Calculated properties

Within PBEsol+SOC, nitrogen-site aluminum (Al(N)) in copper(I) tetracyanoborate (P-43m) (1 out of 16) is found to have a total spin magnetic moment of the cell of 2 μ_B, a highest spin moment of any atom of 0.753 μ_B and a largest single-atom μ_orb (magnitude) of 0.002 μ_B. Within PBEsol, Sn substituting for Nb in Sr2AlNbO6 (Fm-3m) (1 in 4) (remark: doubtful) is found to have a total spin magnetic moment of the cell of 0.290 μ_B and a highest spin moment of any atom of 0.025 μ_B. Fe substituting for Mn (site 2 of 2) in MnBi2S4 (P-1) (1 in 4) was studied in Hartree-Fock (remark: not the ground state), where its total spin magnetic moment of the cell equals 19 μ_B and its highest spin moment of any atom equals 4.719 μ_B. A neutral copper interstitial (Cu(i)) in Br2 Cd1 Cl2 Rb2 (I4/mmm) (35-atom simulation cell) was studied in r2SCAN (remark: doubtful), where its total spin magnetic moment of the cell equals 0.500 μ_B and its highest spin moment of any atom equals 0.046 μ_B. Within r2SCAN, substitutional silver (Ag(Si)) (site 1 of 3) in open-framework silicon (Si24) (x_Ag = 2.78%) (remark: doubtful) is found to have a total spin magnetic moment of the cell of 1 μ_B. Within r²SCAN+D3(BJ), a neutral I vacancy (site 3 of 4) in I (C2) (24-atom cell) is found to have a total spin magnetic moment of the cell of 1 μ_B and a highest spin moment of any atom of 0.124 μ_B. Within PBEsol, C substituting for O (3-fold site) in M-YTaO4 (C2/c) (6.25% C) is found to have a total spin magnetic moment of the cell of 2 μ_B and a highest spin moment of any atom of 0.948 μ_B. Within PBEsol, S substituting for I in Sr2ZnO2I2 (C2/m) (1 in 12) is found to have a total spin magnetic moment of the cell of 1 μ_B and a highest spin moment of any atom of 0.413 μ_B.